DFT results

ThRh2 in P63/mmc, no. 194 by r2SCAN + spin-orbit coupling (remark: The undoped crystal's own electrons and holes change the coefficient by 10 μV/K or more up to 10²¹ per cm³ at 300 K, up to 10²¹ at 600 K and up to 10²¹ at 900 K, and the second set's often at heavier doping and lower temperature too. Those values, of which some even have their sign reversed, hang on the overlap, and on giving electrons and holes the same relaxation time. HSE06 gives these bands no gap) => intrinsic electrical conductivity in the a direction divided by the relaxation time at 300 K 90 ×10¹⁸ per Ω m s, intrinsic electrical conductivity in the a direction divided by the relaxation time at 600 K 91 ×10¹⁸ per Ω m s, intrinsic electrical conductivity in the a direction divided by the relaxation time at 900 K 94 ×10¹⁸ per Ω m s, ratio of c-axis electrical conductivity to relaxation time at 300 K without doping 55 ×10¹⁸ per Ω m s, ratio of c-axis electrical conductivity to relaxation time at 600 K without doping 60 ×10¹⁸ per Ω m s, ratio of c-axis electrical conductivity to relaxation time at 900 K without doping 69 ×10¹⁸ per Ω m s
Ba7Sc(BO3)6 in R-3 by r²SCAN => B NQCC (absolute value) 2.57 MHz, highest NQR transition frequency for B 1.29 MHz